HfMoFe in Imma | DFT-r2SCAN | magnetization M 0.00 μB/atom
Ca2Co3Pt in R-3m | DFT-PBEsol | magnetization M 0.64 μB/atom
ζ-V2O5 in C2/m | r²SCAN+U | magnetization M 0.00 μB/atom
La3SbN in Pnma | DFT-r2SCAN (remark: the magnetic order is undecided) | magnetization M 0.10 μB/atom
rock-salt SnTe in Fm-3m | r²SCAN+rVV10 | magnetization M 0.00 μB/atom
CaTe3O8 in C2/c | r²SCAN+rVV10 | magnetization M 0.00 μB/atom
BaEuIrZn6 in P3m1, on the lattice of BaCaIrZn6 | DFT-HSE06 | magnetization M 0.81 μB/atom
Ca6NbO8 in Fm-3m | DFT-r2SCAN | magnetization M 0.00 μB/atom
Ti6AuZn5 in Cmmm | DFT-r2SCAN | magnetization M 0.00 μB/atom
Tl3La3US8 in R-3m | r²SCAN+rVV10 | magnetization M 0.00 μB/atom
KFeO3 in Pm-3m | BLYP | magnetization M 0.80 μB/atom
Na2Mg2Fe2(SO4)3(SeO4)3 in R3 | r²SCAN+U | magnetization M 0.00 μB/atom
La2NiPt4Sb3 in P-4m2 | DFT-r2SCAN | magnetization M 0.08 μB/atom
WSCl2 in Cmcm | r²SCAN+U+rVV10 | magnetization M 0.00 μB/atom
ZrSnO4 in Pc | DFT-r2SCAN | magnetization M 0.00 μB/atom
Ca4PbTe5 in R-3m | r²SCAN+rVV10 | magnetization M 0.00 μB/atom
Cs2GaVBr6 in Fm-3m | r²SCAN+U+rVV10 | magnetization M 0.00 μB/atom
URh2Ge2 in I4/mmm, uniaxial strain ε = +0.8% along [100] | PBEsol+SOC | magnetization M 0.00 μB/atom
LaZrGe in I4/mmm | DFT-r2SCAN | magnetization M 0.53 μB/atom
Ti2VTe4 in P-1 | DFT-PBEsol | magnetization M 0.00 μB/atom
Mg5Co6Al in Immm | DFT-HSE06 (remark: doubtful: the cell isn't fully relaxed) | magnetization M 0.93 μB/atom
MnCoPtAu in Pmmm | DFT-r2SCAN (remark: not the ground state; doubtful: the run may have ended in a false, metastable or unconverged electronic or spin state) | magnetization M 0.50 μB/atom
CrAsSe in Pca21, spiral order, spins rotating in 90° steps | LDA+U | magnetization M 0.00 μB/atom
Ti2Se in Pnnm | DFT-r2SCAN | magnetization M 0.00 μB/atom